Calculated properties

CaCuScSeS2 (Cmcm); HSE06 with spin–orbit coupling; undoped Seebeck coefficient (a, 900 K): -151 μV/K; undoped Seebeck coefficient (b, 900 K): -741 μV/K; undoped Seebeck coefficient (c, 900 K): 514 μV/K
beta-gallium sesquioxide; r²SCAN; mean linear thermal expansion at 300 K in the full quasi-harmonic approximation by r2SCAN: 5.4 10⁻⁶/K; share of the positive part of the expansion at 300 K that modes with a negative Grüneisen parameter cancel, by r2SCAN: 4 %; lowest thermal expansion in any direction at 300 K by r2SCAN: 3.8 10⁻⁶/K; highest thermal expansion in any direction at 300 K by r2SCAN: 6.2 10⁻⁶/K; vs measured: linear thermal expansion coefficient = 7 10⁻⁶/K
a-ZrO2 covered by crystalline CuNi, with 4.5 O/nm² at the interface; r²SCAN (remark: a learned potential made the glass); work function of the parted electrode: 6.170 eV; unrelaxed work of separation: 2.383 J/m²
Fe5Co6Ge (Immm); r²SCAN; nearest neighbours (Fe–Co): 2.44 Å; nearest neighbours (Co–Ge): 2.48 Å